[Boltzmann equation in the hybrid HSE06] hollandite-type manganese(IV) oxide (remark: without scattering by spins): HSE06 Boltzmann-transport lattice thermal conductivity anisotropy (highest/lowest direction) at 300 K = 2.90, lowest directional lattice thermal conductivity at 300 K from the Boltzmann transport equation with HSE06 = 37.36 W/m-K, HSE06-BTE ⟨κl⟩ at 300 K = 61.01 W/m-K, κl,avg (HSE06, T = 300 K, grain size 50 nm) = 19.1 W/m-K [expt.: thermal conductivity = 0.65 W/(m K) (α, 300 K, n-type, hydrothermally synthesized sample)]
[Boltzmann equation in the hybrid HSE06] Gd₃YO₆ in R3̄ (remark: without scattering by spins): HSE06 Boltzmann-transport lattice thermal conductivity anisotropy (highest/lowest direction) at 300 K = 1.09, lowest directional lattice thermal conductivity at 300 K from the Boltzmann transport equation with HSE06 = 9.02 W/m-K, κl,avg (HSE06, T = 300 K) = 9.58 W/m-K